According to r²SCAN+rVV10, Pb2HfO4 (No. 55) has a net moment of 0.00 μB/atom. According to r²SCAN, Zr5Ga3 (No. 193) has a net moment of 0.15 μB/atom. According to r²SCAN+rVV10, Sr3Ga2As4 (C2/c) has a net moment of 0.00 μB/atom. According to HSE, LuY3O6 (R-3) has a net moment of 0.00 μB/atom. At the r²SCAN level, HfVGa (No. 74) shows a net moment of 0.09 μB/atom. At the vdW-DF-cx level, a (110) surface slab of NiCu4 (approximately 8 Å thick, {210} in cubic notation, with ruthenium replacing the outermost copper) shows a net moment of 0.52 μB/atom. According to r²SCAN, TlAg2CuF8 (I-4) has a net moment of 0.17 μB/atom. At the r²SCAN level, Mg4VO5 (No. 87) shows a net moment of 0.00 μB/atom.